Calculated properties

At the r2SCAN level, monoclinic Pd8Al2Sn (C2/m, #12) shows an unscreened plasma energy of the conduction electrons of 5.50 eV, a lowest of the three principal unscreened plasma energies of 5.05 eV, a −Re(ε)/Im(ε) at a wavelength of 633 nm of 0.44, a solar-weighted absorptance of an optically thick sample of 34 %, a VLT (10 nm film) of 30 % and a hyperbolic spectral bandwidth Δ(ħω) of 0.00 eV. According to PBEsol, monoclinic Ge4Sn2S4TeSe (Cm, #8) (-1.5% equibiaxial strain in (001)) has a lattice parameter a of 20.77 Å, a unit-cell parameter b of 3.884 Å, a c-axis lattice parameter of 6.874 Å, a density of 5.471 g/cm³, an average nearest-neighbor distance of 2.667 Å and a shortest bond length from Ge to its first coordination sphere of 2.583 Å. According to r2SCAN, Hf4NiIr3 (I4/mmm) has a magnetic moment on the nickel atom of 0.26 μB. According to r2SCAN+rVV10, monoclinic CdC4N2H4Cl2 (C2/m, #12) has an average Bader volume of Cd of 15.4 Å3, an average Bader volume of C of 9.6 Å3, an average Bader volume of N of 13.6 Å3, an average Bader volume of H of 5.6 Å3 and an average Bader volume of Cl of 30.3 Å3. At the DD-RSH-CAM level, a Ba interstitial in tetragonal BaMgO2 (P4/nmm, #129) (remark: further charges may be stable) shows an ε(2+/+) − Ev of 5.22 eV and an Ec − ε(2+/+) of 0.45 eV. At the r2SCAN level, the B2 ScIr(100) surface (Pm-3m, #221) (a half layer of Sc termination above Ir) shows an outward relaxation of surface Sc atoms relative to the slab center of -0.14 Å. At the r2SCAN level, hexagonal BaCdGe (P63/mmc, #194) shows a DOS at EF of 0.090 per eV per atom. At the r2SCAN+rVV10 level, monoclinic C11H15Cl2NO2 (P21, #4) shows a hole effective mass along [100] of 8.7 m0 and a mh* along b of 10 m0.